First-principles data

r2SCAN+U gives BaW2O6 (C2/m) a vibrational contribution to the entropy at 50 K of 27.0 J/(mol K), a vibrational contribution to the entropy at 100 K of 70.2 J/(mol K), a vibrational contribution to the entropy at 200 K of 145.8 J/(mol K), a vibrational contribution to the entropy at 298 K of 207.9 J/(mol K), a vibrational contribution to the entropy at 600 K of 342.0 J/(mol K) and a vibrational contribution to the entropy at 1000 K of 451.8 J/(mol K).
r2SCAN+rVV10 gives amorphous Hf44Ba27Si20Al9 oxide (remark: a learned potential made the glass) a phonon entropy S_ph (T = 300 K) of 2.57 k_B per atom and an energy of zero-point motion of 71.5 meV per atom.
r2SCAN+U gives LaMn3Cr4O12 (Im-3) a vibrational contribution to the entropy at 50 K of 12 J/(mol K), a vibrational contribution to the entropy at 100 K of 60 J/(mol K), a vibrational contribution to the entropy at 200 K of 196 J/(mol K), a vibrational contribution to the entropy at 298 K of 324 J/(mol K), a vibrational contribution to the entropy at 600 K of 618 J/(mol K) and a vibrational contribution to the entropy at 1000 K of 860 J/(mol K).
PBEsol+DMFT gives ZrNb2Al4 (I4/mmm) a Sommerfeld coefficient γ of 3.045 mJ/(mol K²).
DFT-r2SCAN predicts that CoRh14Pt (Amm2) has an energy above the ground-state hull of 37 meV per atom, an atomisation energy per atom of 5.39 eV per atom, a density of states at the Fermi energy of 1.32 per eV per atom, a band-structure Sommerfeld coefficient γ_band of 49.8 mJ/(mol K²), a mass per unit volume of 12.82 g/cm^3 and a formation energy per atom including spin-orbit coupling of 0.019 eV per atom.
DFT-r2SCAN predicts that amorphous Fe57Si20P18B5 (remark: a learned potential made the glass) has a phonon entropy S_ph (T = 300 K) of 3.01 k_B per atom and an energy of zero-point motion of 47.1 meV per atom.
DFT-r2SCAN predicts that SrPdZn2Ga (Imm2) has an energy above the ground-state hull of 57 meV per atom, an atomisation energy per atom of 2.81 eV per atom, a density of states at the Fermi energy of 0.37 per eV per atom, a band-structure Sommerfeld coefficient γ_band of 4.35 mJ/(mol K²) and a mass per unit volume of 6.54 g/cm^3.
DFT-r2SCAN predicts that Ni2CuAl2 (C2/c) has an energy above the ground-state hull of 108 meV per atom, an atomisation energy per atom of 4.51 eV per atom, a density of states at the Fermi energy of 0.35 per eV per atom, a band-structure Sommerfeld coefficient γ_band of 4.15 mJ/(mol K²) and a mass per unit volume of 6.58 g/cm^3.
r2SCAN+U, quasi-harmonic to first order, at constant pressure, with the electrons' part, if any predicts that Mg2Ni2Ta2O9 (P-3c1) has a constant-pressure heat capacity C_p at 300 K calculated with r2SCAN+U of 286 J/(mol K).
DFT-r2SCAN gives MoNiAu2 (P4mm) an energy above the ground-state hull of 111 meV per atom, an atomisation energy per atom of 4.19 eV per atom, a density of states at the Fermi energy of 0.69 per eV per atom, a band-structure Sommerfeld coefficient γ_band of 6.52 mJ/(mol K²), a mass per unit volume of 15.03 g/cm^3 and a formation energy per atom including spin-orbit coupling of 0.077 eV per atom.
PBEsol+DMFT gives CaTiPt2Al (I-4m2) a Sommerfeld coefficient γ of 11.345 mJ/(mol K²).
In the lab, HfO2 (monoclinic, P21/c) shows a standard entropy of 14.18 cal/(mol K) (298 K). r2SCAN, harmonic gives hafnium dioxide (HfO2) (P42/nmc) a first phonon band gap edge ratio from r2SCAN (upper/lower, 1 when there is no gap) of 1, a vibrational zero-point energy at the r²SCAN level of 66.6 meV per atom and a DFT (r2SCAN) vibrational entropy at T = 298 K of 62.7 J/(mol K).